## orthorhombic Ta2Pd [No. 69]
r²SCAN results
Bader partial charge averaged over Ta sites: 0.45 e
Bader partial charge averaged over Pd sites: -0.90 e

## triclinic C24H16CoN10Se2 [No. 2]
r²SCAN+rVV10 results
Bader partial charge averaged over Co sites: 1.39 e
Bader partial charge averaged over C sites: 0.25 e
Bader partial charge averaged over N sites: -0.89 e
Bader partial charge averaged over H sites: 0.10 e
Bader partial charge averaged over Se sites: -0.01 e

## tetragonal Ag4SiTe5 [No. 79]
r²SCAN+rVV10 results
Bader partial charge averaged over Ag sites: 0.19 e
Bader partial charge averaged over Si sites: 0.65 e
Bader partial charge averaged over Te sites: -0.28 e

## monoclinic Mg17Al11Si [No. 8]
r²SCAN results
Bader partial charge averaged over Mg sites: 1.37 e
Bader partial charge averaged over Al sites: -1.86 e
Bader partial charge averaged over Si sites: -2.72 e

## rhombohedral SrCo6Ga12 [No. 166]
r²SCAN results
Bader partial charge averaged over Sr sites: 1.42 e
Bader partial charge averaged over Co sites: -0.47 e
Bader partial charge averaged over Ga sites: 0.12 e

## B2 RhBe
r²SCAN results
Bader partial charge averaged over Rh sites: -1.57 e
Bader partial charge averaged over Be sites: 1.57 e

## orthorhombic Pd2PtCu4 [No. 71]
r²SCAN results
Bader partial charge averaged over Pd sites: -0.22 e
Bader partial charge averaged over Pt sites: -0.57 e
Bader partial charge averaged over Cu sites: 0.25 e

## tetragonal Y5PdAu4 [No. 123]
r²SCAN results
Bader partial charge averaged over Y sites: 1.72 e
Bader partial charge averaged over Pd sites: -1.67 e
Bader partial charge averaged over Au sites: -1.73 e